Computed values

Compound  Symmetry  System  Method  Result
Ba4SrCa4  I4/mmm  (100) surface, ending in Ba2Sr over 2 Ca  r²SCAN  workfunction 2.41 eV
MgIn15Sn4  P4/mmm  -  r²SCAN  electron occupation of the 5p subshell per tin atom 2.3; Sn 5p-band center vs. EF (occupied states) -3.02 eV
tetragonal BiOS  No. 139  holes  HSE06+SOC  thermoelectric power at 300 K and a carrier density of 1e+18 cm⁻³ 671 μV/K; thermoelectric power at 300 K and a carrier density of 1e+19 cm⁻³ 472 μV/K; thermoelectric power at 300 K and a carrier density of 1e+20 cm⁻³ 276 μV/K; thermoelectric power at 300 K and a carrier density of 1e+21 cm⁻³ 92 μV/K
rhombohedral lithium hexafluoroarsenate(V)  No. 148  -  r²SCAN  volume per atom 11.5 A^3/atom
orthorhombic Fe2Co5Si  No. 55  -  r2SCAN+SOC  μ₀M_spin 1.75 T
Sr2V0.875Ti0.125O4  No. 139  random alloy  HSE  calculated bandgap energy 2.45 eV
CH4N2Se  Pmc21  -  r2SCAN+D3(BJ)  calculated bandgap energy 3.22 eV
tetragonal MgVRh  No. 129  -  r²SCAN  wavelength of the dip in R(λ) 480 nm; dip reflectivity R_dip 55 %